Calculated properties

According to the Boltzmann equation for a metal (r2SCAN, scaled by Ziman's formula, with PBEsol's spin-orbit correction), SrSn4 (Cmcm) has an electrical resistivity due to phonon scattering at 77 K in the Ziman approximation, using r2SCAN with any correction for spin-orbit interaction of 11.93 μΩ-cm.
According to the Boltzmann equation for a metal (r2SCAN, scaled by Ziman's formula, with PBEsol's spin-orbit correction), ReAl (P4/nmm) has an electrical resistivity due to phonon scattering at 77 K in the Ziman approximation, using r2SCAN with any correction for spin-orbit interaction of 5.78 μΩ-cm.